* BaNiGe2 in Cmcm: SevenNet-l3i5 (machine-learned potential) (remark: without LO-TO splitting) highest zone-center phonon 221 cm⁻¹
* HgZn3S4 in P3m1, +1% biaxial strain in the (0001) plane: GGA-PBEsol (remark: without LO-TO splitting) highest zone-center phonon 334 cm⁻¹
* ScBi2SbS6 in P1, -2.4% uniaxial strain along [001]: r²SCAN (remark: without LO-TO splitting) highest zone-center phonon 357 cm⁻¹
* ScFe2In in Fm-3m: GGA-PBEsol (remark: without LO-TO splitting) highest zone-center phonon 259 cm⁻¹
* Pt4Cu2InGa in P4/mmm: PET-MAD-S 1.6 (machine-learned potential) (remark: without LO-TO splitting) highest zone-center phonon 221 cm⁻¹
* ScNiSn in F-43m: GGA-PBEsol (remark: without LO-TO splitting) highest zone-center phonon 228 cm⁻¹
* GaAl3N3As in P3m1, -1.6% biaxial strain in the (0001) plane: HSE (remark: without LO-TO splitting) highest zone-center phonon 741 cm⁻¹
* CaInCrF6 in P312: r²SCAN (remark: without LO-TO splitting) highest zone-center phonon 507 cm⁻¹